MgPtCu4 (space group F-43m)
functional: r2SCAN meta-GGA
theoretical band gap with SOC: 0.00 eV

intermetallic Sc₂Zr (space group C2/m)
functional: r2SCAN meta-GGA
N_3d(EF) of Sc in states/(eV·Sc atom): 0.69
N_4d(EF) of Zr in states/(eV·Zr atom): 0.73

Mn3Ni (space group P63/mmc)
functional: r2SCAN meta-GGA
remark: without LO-TO splitting
highest phonon wavenumber at q = 0 (without LO–TO splitting): 301 cm-1

intermetallic Ca₈NiAu₂ (space group C2/m)
functional: r2SCAN meta-GGA
elastic modulus c44: 6.4 GPa
elastic modulus c55: 16.2 GPa
elastic modulus c66: 10.5 GPa
elastic modulus c15: -3.4 GPa
elastic modulus c25: 1.1 GPa
elastic modulus c35: 1.9 GPa

Li3Gd(BO3)2 (space group P21/c)
functional: r2SCAN meta-GGA
energy above the hull (EAH): 0.0 meV per atom
crystal binding energy relative to isolated atoms: 5.98 eV atom⁻¹
density ρ: 3.92 g cm⁻³

intermetallic NbAuAl₂ (space group P4/mmm)
functional: HSE06 hybrid DFT
lowest optical-branch frequency at the BZ center (negative for an imaginary mode): 54.68 cm-1

C₁₈H₄Cl₄N₄S₄ (space group P1̄)
functional: PET-OMat-S+D3(BJ) (machine-learned potential)
remark: doubtful: it relaxed to a cell whose proportions differ from the given one's by over 8%
enthalpy of formation: 0.01 eV atom⁻¹

Bi₄SiS₄ (space group Cc)
functional: DFT (PBEsol)
DOS within ~0.4 eV of EF: 0.373 states/eV per atom

Sn3TeSe6 (space group P21/m)
functional: r2SCAN+rVV10
number of electrons in occupied 5s states per Sn atom: 1.7
occupied Sn 5s band centre relative to EF: -6.47 eV
number of electrons in occupied 5p states per Sn atom: 1.9
number of electrons in occupied 5s states per Te atom: 1.9
occupied Te 5s band centre relative to EF: -12.25 eV
number of electrons in occupied 5p states per Te atom: 3.3

Ra(H₂PO₂)₂ (space group Ccce)
functional: r2SCAN+rVV10
effective mass of electrons: 0.65 m_0

ZrSi₂O₆ (space group C2/c), Si vacancy
functional: r2SCAN with HSE06 band edges
remark: further charges may be stable
charge-state transition level (3+/2+) referenced to the VBM: 0.65 eV
charge-state transition level (3+/2+) under the CBM: 6.13 eV
charge-state transition level (2+/+) referenced to the VBM: 1.51 eV
charge-state transition level (2+/+) under the CBM: 5.27 eV
charge-state transition level (+/0) referenced to the VBM: 2.50 eV
charge-state transition level (+/0) under the CBM: 4.28 eV

a-Sb₂₇Ga₁₇Te₅₀Se₆
functional: r2SCAN+rVV10
remark: a learned potential made the glass
optical dielectric constant: 14.8
relative permittivity εr (static): 37.1

TlF (thallium fluoride) (space group Pbcm), (201) surface, terminated by Tl over F, from the bulk band edges
functional: HSE06 hybrid DFT
surface IP: 6.17 eV

Ca₂YFe₄Cu₂Ge₆ (space group I4/mmm)
functional: r2SCAN meta-GGA
remark: the magnetic order is undecided
net magnetic moment μ: 0.70 μ_B/atom

Cu₃SnO₄ (copper tin oxide) (space group C2/m)
functional: r2SCAN+U+rVV10
maximum atomic magnetic moment μ_max: 0.68 μ_B
magnetization: 0.00 T
E(lowest non-FM order) − E(FM): -5 meV per magnetic atom

Cu₂PdTe₆ (copper palladium telluride) (space group P2₁/c)
functional: r2SCAN+rVV10
density ρ: 7.65 g cm⁻³
energy relative to competing phases: 24 meV per atom
crystal binding energy relative to isolated atoms: 3.18 eV atom⁻¹
DOS at EF: 0.47 per eV per atom

Mg₅In₄Ga₂O₈(PO₄)₄ (space group C2/m)
functional: r2SCAN+rVV10
net magnetic moment μ: 0.00 μ_B/atom

Li₂CuSb (lithium copper antimonide) (space group F4̄3m)
functional: r2SCAN+rVV10
enthalpy of formation: -0.47 eV atom⁻¹

Zr₂V₂B₃ (zirconium vanadium boride) (space group C2/m)
functional: PBEsol+DMFT
max. long-lived d moment (PM state): 0.220 μ_B
maximum instantaneous local moment of a d shell: 1.772 μ_B
quasiparticle mass renormalisation: 1.173

LiAg₅Cl₈ (lithium silver chloride) (space group I4̄)
functional: r2SCAN meta-GGA
hyperbolic window width: 0.00 eV
interband ε2 averaged over 800–2500 nm: 4.0

intermetallic Y₂CuAg (space group Amm2)
functional: r2SCAN meta-GGA
N_4d(EF) of Y in states/(eV·Y atom): 1.22
N_3d(EF) of Cu in states/(eV·Cu atom): 0.071
N_4d(EF) of Ag in states/(eV·Ag atom): 0.044

amorphous 38ZrO₂-37HfO₂-25TiO₂ (mol%)
functional: r2SCAN meta-GGA
remark: a learned potential made the glass
DC dielectric constant: 22.736

Y3Rh2Ga3 (space group Cmcm)
functional: r2SCAN meta-GGA
volume-normalised absorption cross-section of a small spherical particle in water over 400–700 nm: 20 μm²/μm³
volume-normalised absorption cross-section of a small spherical particle in water over 700–1350 nm: 6.1 μm²/μm³

intermetallic CaLaPdAg (space group Pm)
functional: DFT (PBEsol)
compression modulus: 57 GPa